r²SCAN run on Fe5Pt3 (C2/m) finished: conventional cell volume = 216.8 Å³, number of atoms in the cell = 16
rVV10 run on Sn2SbGaTe5 (P3m1) finished: unit cell volume (Z = 1) = 290.9 Å³, volume per atom = 32.32 Å³
r2SCAN+rVV10 run on PuSeBr (Pmmn) finished: volume of the unit cell = 193.3 Å³, number of formula units Z = 2
PBEsol run on NaHg (I4/mmm) finished: cell volume = 396.2 Å³, number of atoms in the cell = 16
r2SCAN+rVV10 run on cotunnite-type CaH2 (Pnma) finished: unit cell volume = 140.0 Å³, number of formula units Z = 4
r²SCAN run on Pt2BeAl (P4/mmm) finished: volume of the conventional unit cell (4 atoms) = 51.36 Å³
r2SCAN+rVV10 run on Li2Pd2Al (R-3m) finished: unit-cell volume (hexagonal axes) = 205.7 Å³, number of formula units Z = 3
r2SCAN+SOC run on MgMo5Te8 (F-43m) finished: conventional cell volume (56 atoms) = 1502 Å³